{"compound": "Co2MnFe", "space_group": "P4/mmm", "method": "PBEsol+SOC", "remark": "doubtful: it includes the strain energy of another functional's geometry", "mixing energy relative to CoFe and CoMn in the Pm-3m structure [meV/atom]": -6.126}
{"compound": "NaLi2SbBr6", "space_group": "R-3", "system": "on the lattice of NaLi2AsBr6", "method": "hybrid DFT (HSE06)", "calculated Eg (direct) [eV]": 3.868}
{"compound": "NaGa5S9", "space_group": "P1", "system": "far pair", "method": "DFT (PBEsol)", "remark": "doubtful", "pair interaction energy (negative = attractive) [eV]": 0.976}
{"compound": "CaCo3Pd4O12", "space_group": "Im-3", "method": "hybrid DFT (HSE06)", "calculated bandgap energy [eV]": 0.00}
{"compound": "Cs2PaI5F", "space_group": "I4mm", "method": "hybrid DFT (HSE06)", "max abs(m) in Pa atomic spheres [μB]": 0.76}
{"compound": "ordered PbSb0.25P0.75", "space_group": "P-3", "system": "temperature: 300", "method": "r2SCAN+rVV10", "c-axis lattice thermal conductivity at 300 K from the Boltzmann transport equation with r2SCAN [W/(m K)]": 0.48}
{"compound": "YPSe4", "space_group": "P-1", "method": "r2SCAN+D3(BJ)", "lattice constant a [Å]": 6.673, "b lattice parameter [Å]": 6.860, "unit-cell parameter c [Å]": 7.130, "density [g/cm^3]": 4.480, "mean distance to the closest neighbouring atom [Å]": 2.305, "average layer-to-layer distance [Å]": 7.107}
{"compound": "TiC(100) contact to ML MoTe2", "method": "r2SCAN+rVV10 with HSE06 band edges", "remark": "this method failed a lab check: a barrier's change between two contacts, against spectra", "Schottky barrier to the conduction band [eV]": 0.578, "Schottky barrier to the valence band [eV]": 0.798}
{"compound": "amorphous Al29Si28Y26Ta17 oxide", "method": "DFT (r2SCAN)", "remark": "a learned potential made the glass", "formation energy [eV per atom]": -3.219}
{"compound": "La3RuPt", "space_group": "P21/c", "system": "99Ru Mössbauer parameters", "method": "DFT (r2SCAN)", "chemical isomer shift of Ru relative to ruthenium metal [mm/s]": 0.10, "quadrupolar coupling constant at the Ru nucleus [mm/s]": -0.76, "Vzz(Ru) [×10²¹ V/m²]": -9.76, "EFG asymmetry parameter η at the Ru site": 0.87}
{"compound": "CuCoSe2", "space_group": "R3m", "method": "r2SCAN+rVV10", "largest site-resolved magnetic moment [μB]": 2.13, "magnetisation μ0M [T]": 0.00, "absolute DOS spin polarization at EF [%]": 0.00, "energy by which FM order is favored over the best competing order [meV per magnetic atom]": -24.4}
{"compound": "ScNbO4", "space_group": "Pnc2", "method": "DFT (r2SCAN)", "remark": "without LO-TO splitting", "highest Γ-point phonon frequency [cm-1]": 844}
{"compound": "Pd6AsS", "space_group": "Pmc21", "method": "hybrid DFT (HSE06)", "density [g/cm^3]": 9.87}
{"compound": "GaGeI", "space_group": "Cmcm", "method": "r2SCAN+rVV10", "calculated bandgap energy [eV]": 0.50}
{"compound": "Sb2TlO4F", "space_group": "C2/m", "method": "SevenNet-0 (machine-learned potential)", "K0 [GPa]": 52}
{"compound": "MgSb2O4", "space_group": "P42/mbc", "system": "Sb on Mg's site, in the growth that favours it most", "method": "r2SCAN with HSE06 band edges", "E_form (EF at midgap) [eV]": 1.41}